Computed values

RuCuZn3 (No. 63)
functional: r2SCAN
plasma energy ħω_p: 4.24 eV
RMS Fermi velocity: 4.91 ×10⁵ m/s
ρλ: 14.5 ×10⁻¹⁶ Ω m²
smallest intraband plasma frequency: 3.90 eV
largest principal value of ω_p: 4.56 eV
ρλ product along the best axis: 12.1 ×10⁻¹⁶ Ω m²

Sc4N2S3 (C2/m)
functional: r2SCAN
energy separation between the two highest valence bands: 0.50 eV